monoclinic InSeS in P21/c, monoclinic (evaluated at temperature T = 300 K) was studied in r2SCAN+rVV10, where its frequency below which heat is carried in 100 nm grains (50%) equals 42 cm-1 and its frequency below which heat is carried in 100 nm grains (90%) equals 102 cm-1. ZnMnCr4Se8 in F-43m (at 300 K) was studied in DFT (r2SCAN), where its frequency below which heat is carried in 100 nm grains (50%) equals 61 cm-1 and its frequency below which heat is carried in 100 nm grains (90%) equals 134 cm-1. trigonal K2GeF6 (evaluated at temperature T = 300 K) was studied in DFT (r2SCAN), where its frequency below which heat is carried in 100 nm grains (50%) equals 63 cm-1 and its frequency below which heat is carried in 100 nm grains (90%) equals 345 cm-1.